Simulation summary

## orthorhombic Ag₆LaZn₆ (Immm)
r²SCAN results
energy above hull: 9 meV/atom
cohesive energy: 2.48 eV/atom
states at Fermi level: 0.36 per eV per atom
unenhanced Sommerfeld coefficient: 11.0 mJ/(mol K²)
density: 8.77 g/cm³

## Y2PdSn6 (Cmmm)
r²SCAN results
energy above hull: 0.0 meV/atom
cohesive energy: 4.10 eV/atom
states at Fermi level: 0.31 per eV per atom
unenhanced Sommerfeld coefficient: 6.66 mJ/(mol K²)
density: 7.35 g/cm³
formation energy with spin-orbit coupling: -0.551 eV/atom